α-GeSe (Pnma) by vdW-DF3-opt2 -> unit-cell volume 186.1 Å³, number of atoms in the cell 8, volume per atom 23.26 Å³
RbCu2VS4 (Ama2) by r2SCANh -> unit-cell volume 736.3 Å³, number of atoms in the cell 32, volume per atom 23.01 Å³
AgScKFrCl6 (F-43m) by MS1 -> unit-cell volume 1170 Å³, number of formula units Z 4, volume per atom 29.25 Å³
baryte (BaSO4) by SCAN -> unit-cell volume 346.1 Å³, number of atoms in the cell 24